Calculated properties

CuRh intermetallic in P4/mmm was studied in rSCAN (remark: doubtful: it includes the strain energy of another functional's geometry), where its alloy formation energy referenced to the Fm3̄m phases of rhodium and copper equals 143.9 meV per atom.
Within WC, CuRh₃ intermetallic in Pm3̄m (remark: doubtful: it includes the strain energy of another functional's geometry) is found to have an alloy formation energy referenced to the Fm3̄m phases of rhodium and copper of 113.2 meV per atom.